Computed values

- ZnBeS$_{2}$ in F$\bar{4}$3m: r2SCAN magnetic moment 0.00 μB per formula unit
- Fe$_{2}$CoNi in P4/mmm: PBE net moment per formula unit 7.09 μB
- Ba$_{2}$Ni$_{2}$Cu in R$\bar{3}$m: r²SCAN+rVV10 total spin moment per formula unit 0.00 μB
- CrGeO$_{4}$ in I4$_{1}$md: HSEsol total magnetic moment per formula unit 2.00 μB
- Sr$_{3}$Cu$_{2}$Sc$_{2}$O$_{5}$S$_{2}$ in I4/mmm: r2SCAN magnetic moment 0.00 μB per formula unit
- SbAsO$_{3}$ in R3m: HSE06 net magnetic moment 0.00 μB/formula unit
- Lu3CSb in Pm-3m: r2SCAN net moment 0.00 μB/formula unit
- Fe$_{7}$Pt in Im$\bar{3}$m: LDA net moment 16.84 μB per formula unit
- Nb3Mn8Zn in Cm: r2SCAN magnetic moment 0.89 μB/formula unit
- molybdenum borosilicide (T2): r2SCAN net moment 0.00 μB/formula unit
- Ag$_{3}$Fe$_{3}$Al$_{2}$O$_{3}$F$_{12}$ in R32: r2SCAN total spin moment per formula unit 0.00 μB
- Mg$_{2}$TeO$_{5}$ in C2/c: HSE06 net moment 0.00 μB/formula unit
- VPBr in P6$_{3}$mc: LDA net moment 0.00 μB/formula unit
- Sr$_{2}$MnO$_{3}$ in Immm: optPBE-vdW total spin moment per formula unit 3.43 μB
- Sr3Lu4O9 in R32: r2SCAN magnetic moment 0.00 μB per formula unit
- Na$_{2}$Y$_{3}$CuGe$_{3}$ in Amm2: r2SCAN total magnetic moment per formula unit 0.00 μB
- rutile-type iron difluoride: r²SCAN+U total spin moment 0.00 μB per formula unit
- InGaV$_{2}$O$_{6}$ in P$\bar{6}$m2: r²SCAN+U (remark: the magnetic order is undecided) magnetic moment 4.0 μB/formula unit
- Mg$_{2}$Zn$_{2}$Mo$_{5}$N$_{9}$ in R3m: PBEsol magnetic moment per formula unit 0.00 μB
- UNiSn$_{2}$ in P4/nmm: r2SCAN (remark: not the ground state) magnetic moment per formula unit 2.57 μB
- CrFeNi6 in P4/mmm: r2SCAN total magnetic moment 9.01 μB/formula unit
- LaMo$_{2}$Si$_{2}$C in P4/mmm: r2SCAN net moment per formula unit 0.00 μB
- Cs$_{2}$RbTe$_{3}$ in C2/m: HSEsol total spin moment per formula unit 0.00 μB
- Co$_{2}$PdNi in P$\bar{6}$m2: LDA (remark: another spin order may be lower) magnetic moment per formula unit 4.32 μB